DFT results

Crystal; Symmetry; Theory; Result
CaSn3S4; #65; r2SCAN meta-GGA; "field gradient Vzz (Ca) -0.13 ×10²¹ V/m²; quadrupole coupling size (Ca) 0.132 MHz; highest NQR line (Ca) 0.028 MHz"
Co2SiP; #14; r2SCAN meta-GGA; "field gradient Vzz (Si) 2.91 ×10²¹ V/m²; field gradient's asymmetry (Si) 0.95; field gradient Vzz (P) -4.44 ×10²¹ V/m²; field gradient's asymmetry (P) 0.17"